Calculated properties

1. TcBr3 [P-62m, No. 189]: r2SCAN+rVV10 D_calc 5.14 g/cm3, energy relative to competing phases 40 meV atom⁻¹
2. AlSrBS4 [P4/nbm, No. 125]: PBE D_calc 2.78 g/cm3, energy relative to competing phases 96 meV atom⁻¹, crystal binding energy relative to isolated atoms 4.48 eV atom⁻¹
3. Ni6NbHf [P-6m2, No. 187]: r2SCAN D_calc 10.52 g/cm3, energy relative to competing phases 16 meV atom⁻¹, crystal binding energy relative to isolated atoms 5.46 eV atom⁻¹, DOS at the Fermi level 0.52 per eV per atom
4. LiNaSiF6 [P321, No. 150]: r2SCAN D_calc 2.87 g/cm3, energy relative to competing phases 1 meV atom⁻¹, crystal binding energy relative to isolated atoms 4.76 eV atom⁻¹
5. NbLaBa2O6 [C2/m, No. 12]: r2SCAN D_calc 6.18 g/cm3, crystal binding energy relative to isolated atoms 6.44 eV atom⁻¹
6. TaGaO4 [P21, No. 4]: r2SCAN+rVV10 D_calc 8.53 g/cm3, energy relative to competing phases 66 meV atom⁻¹, crystal binding energy relative to isolated atoms 6.48 eV atom⁻¹
7. NbCrN [P4/nmm, No. 129]: r2SCAN D_calc 7.78 g/cm3, energy relative to competing phases 70 meV atom⁻¹, crystal binding energy relative to isolated atoms 5.72 eV atom⁻¹, DOS at the Fermi level 0.41 per eV per atom
8. PbFCl-type BiOBr: r2SCAN D_calc 7.69 g/cm3, energy relative to competing phases -67 meV atom⁻¹, crystal binding energy relative to isolated atoms 3.39 eV atom⁻¹; vs measured: density = 8.082 g/cm³ (tetragonal, E0_1 type)
9. SrNd2Al2O7 [I4/mmm]: r2SCAN D_calc 6.42 g/cm3, energy relative to competing phases -9 meV atom⁻¹
10. Sm2ONCl [P3m1, No. 156]: r2SCAN D_calc 6.41 g/cm3, energy relative to competing phases 9 meV atom⁻¹
11. ThLaPSe3 [P21/m, No. 11]: r2SCAN+rVV10 D_calc 7.19 g/cm3, energy relative to competing phases 24 meV atom⁻¹, crystal binding energy relative to isolated atoms 5.61 eV atom⁻¹
12. Ga2Os2Ca3Si4 [Immm, No. 71]: r2SCAN D_calc 5.89 g/cm3, crystal binding energy relative to isolated atoms 4.80 eV atom⁻¹, DOS at the Fermi level 0.39 per eV per atom
13. Rb2MnCl4 [I4/mmm]: r2SCAN+rVV10 D_calc 3.06 g/cm3, energy relative to competing phases -3 meV atom⁻¹, crystal binding energy relative to isolated atoms 3.56 eV atom⁻¹; vs measured: density = 2.96 g/cm³ (K2NiF4 type, pycnometry)
14. CuF3 [R-3c]: r2SCAN D_calc 4.53 g/cm3, energy relative to competing phases -160 meV atom⁻¹, crystal binding energy relative to isolated atoms 3.30 eV atom⁻¹
15. AlReSi [Cmcm, No. 63]: r2SCAN D_calc 9.93 g/cm3, energy relative to competing phases 50 meV atom⁻¹, crystal binding energy relative to isolated atoms 5.74 eV atom⁻¹
16. Al4W2Ca [I4/mmm, No. 139]: r2SCAN D_calc 7.08 g/cm3, DOS at the Fermi level 0.52 per eV per atom
17. Fe2CoRh [Fm-3m]: PBE D_calc 8.99 g/cm3, energy relative to competing phases 45 meV atom⁻¹, crystal binding energy relative to isolated atoms 5.16 eV atom⁻¹, DOS at the Fermi level 0.96 per eV per atom
18. Be3Cr2Si [Cmcm, No. 63]: r2SCAN D_calc 4.44 g/cm3, energy relative to competing phases 57 meV atom⁻¹, crystal binding energy relative to isolated atoms 4.05 eV atom⁻¹, DOS at the Fermi level 0.40 per eV per atom
19. C3NI [P21/m, No. 11]: r2SCAN+D4 D_calc 2.76 g/cm3, energy relative to competing phases 857 meV atom⁻¹
20. LuNa3Sb2F12 [Pc, No. 7]: r2SCAN D_calc 5.11 g/cm3, energy relative to competing phases 41 meV atom⁻¹, crystal binding energy relative to isolated atoms 4.36 eV atom⁻¹
21. SrBa3F8 [Pm-3m, No. 221]: PBEsol D_calc 4.905 g/cm3, mean nearest-neighbour (NN) spacing 2.568 Å, unit-cell parameter a 6.042 Å, mean interatomic distance between strontium and its 8 nearest neighbouring atoms 2.544 Å, mean interatomic distance between barium and its 8 nearest neighbouring atoms 2.641 Å
22. RbPF6 [P63/mmc]: r2SCAN D_calc 3.23 g/cm3, energy relative to competing phases 6 meV atom⁻¹, crystal binding energy relative to isolated atoms 4.20 eV atom⁻¹
23. SnGaSrH [P3m1, No. 156]: r2SCAN D_calc 5.20 g/cm3, energy relative to competing phases -9 meV atom⁻¹, crystal binding energy relative to isolated atoms 3.11 eV atom⁻¹
24. Ir4CoRe [Amm2, No. 38]: r2SCAN D_calc 20.39 g/cm3, crystal binding energy relative to isolated atoms 6.86 eV atom⁻¹, DOS at the Fermi level 0.78 per eV per atom